When rhombohedral LiCdSeI (R3m, #160) (keeping the LiHgSeI lattice) is calculated with r2SCAN, the theoretical band gap is 1.78 eV.
We ran LDA on orthorhombic Co3Pd (Imm2, #44) and found that its theoretical band gap is 0.00 eV.